Simulation summary

At the r2SCAN+rVV10 level, La₂YSe₄ (Cmcm) shows a permittivity at 633 nm (ε1) of 5.9 and a permittivity at 633 nm (ε2) of 1.4.
According to r2SCAN, HfPt₅Sb (P4/mmm) has a permittivity at 633 nm (ε1) of 16 and a permittivity at 633 nm (ε2) of 28.
At the r2SCAN level, Ba₂Ta₅O₉ (P4/mmm) shows a permittivity at 633 nm (ε1) of 1.6 and a permittivity at 633 nm (ε2) of 6.6.
According to r2SCAN, IrCuZn₂ (Cmmm) has a permittivity at 633 nm (ε1) of -3.2 and a permittivity at 633 nm (ε2) of 14.
According to r2SCAN, BaSrNi₂As₄ (Amm2) has a permittivity at 633 nm (ε1) of -0.70 and a permittivity at 633 nm (ε2) of 13.
At the r2SCAN level, Zr₂GaSi (Amm2) shows a permittivity at 633 nm (ε1) of 6.2 and a permittivity at 633 nm (ε2) of 20.
According to r2SCAN, HfPdCu2 (Pmmn) has a permittivity at 633 nm (ε1) of 5.9 and a permittivity at 633 nm (ε2) of 16.
At the r2SCAN+rVV10 level, La3PS2 (Immm) shows a permittivity at 633 nm (ε1) of 1.5 and a permittivity at 633 nm (ε2) of 1.3.
According to r2SCAN, CrRhPt₂ (P4/mmm) has a permittivity at 633 nm (ε1) of -5.7 and a permittivity at 633 nm (ε2) of 28.
According to r2SCAN, Sc₄HfN₄ (R3̄m) has a permittivity at 633 nm (ε1) of -4.0 and a permittivity at 633 nm (ε2) of 3.6.
According to r2SCAN, IrAu₂Zn₃ (Cmmm) has a permittivity at 633 nm (ε1) of -9.5 and a permittivity at 633 nm (ε2) of 15.
According to r2SCAN, Fe₅Pt (P4/mmm) has a permittivity at 633 nm (ε1) of -5.6 and a permittivity at 633 nm (ε2) of 23.